{"formula": "Zr8Al", "sg": "I4/mmm", "xc": "r²SCAN", "bulk modulus B_0 [GPa]": 94}
{"formula": "Rh3PdSn4", "sg": "Pm", "xc": "r²SCAN", "bulk modulus B_0 [GPa]": 123}
{"formula": "Ti4MnMoNi2", "sg": "P4/mmm", "xc": "PBEsol", "bulk modulus B_0 [GPa]": 181}
{"formula": "CSi7", "sg": "Amm2", "xc": "PBEsol", "bulk modulus B_0 [GPa]": 102}
{"formula": "KBC4O8", "sg": "Cmcm", "xc": "r²SCAN", "bulk modulus B_0 [GPa]": 17}
{"formula": "C10H11Cl2NO2", "sg": "Pc", "xc": "r2SCAN+rVV10", "bulk modulus B_0 [GPa]": 12}
{"formula": "Re4FeAlB2", "sg": "P-6m2", "xc": "r²SCAN", "bulk modulus B_0 [GPa]": 240}
{"formula": "Ta3Nb4Co6", "sg": "R-3m", "xc": "MACE-MPA-0 (machine-learned potential)", "bulk modulus B_0 [GPa]": 236}
{"formula": "Ti3Fe9Al4", "sg": "P4/mmm", "xc": "r²SCAN", "bulk modulus B_0 [GPa]": 120}
{"formula": "In3N2", "sg": "R-3m", "xc": "rVV10", "bulk modulus B_0 [GPa]": 89}
{"formula": "Sc5Pd", "sg": "C2/m", "xc": "PBEsol", "bulk modulus B_0 [GPa]": 66}
{"formula": "perovskite NaCoF3", "xc": "r2SCAN+U", "bulk modulus B_0 [GPa]": 76}
{"formula": "Ca2WSe5", "sg": "C2", "xc": "PET-OMAD-S (machine-learned potential)", "bulk modulus B_0 [GPa]": 24}
{"formula": "CaCdF4", "sg": "I4_1/amd", "xc": "WC", "bulk modulus B_0 [GPa]": 99}
{"formula": "CdGa4O7", "sg": "C2/c", "xc": "PBEsol", "bulk modulus B_0 [GPa]": 120}
{"formula": "MgIn2Te4", "sg": "I-4", "xc": "r²SCAN", "bulk modulus B_0 [GPa]": 25}
{"formula": "CaNi2Ga", "sg": "P6_3/mmc", "xc": "r²SCAN", "bulk modulus B_0 [GPa]": 74}
{"formula": "Ni13ZnGe8", "sg": "P3_121", "xc": "r²SCAN", "bulk modulus B_0 [GPa]": 176}
{"formula": "PtSi", "sg": "C2/m", "xc": "PET-OMAD-S (machine-learned potential)", "bulk modulus B_0 [GPa]": 167}
{"formula": "Hf2RuRh", "sg": "Fm-3m", "xc": "PET-OMAD-S (machine-learned potential)", "bulk modulus B_0 [GPa]": 188}
{"formula": "YHf2Zn6", "sg": "P6/mmm", "xc": "r²SCAN", "bulk modulus B_0 [GPa]": 104}
{"formula": "Sr3Sn2N2", "sg": "I4/mmm", "xc": "r²SCAN", "bulk modulus B_0 [GPa]": 54}
{"formula": "Sc3RuAl3Ge2", "sg": "P-62m", "xc": "r²SCAN", "bulk modulus B_0 [GPa]": 112}
{"formula": "SrAgAl", "sg": "P-62m", "xc": "PBEsol", "bulk modulus B_0 [GPa]": 48}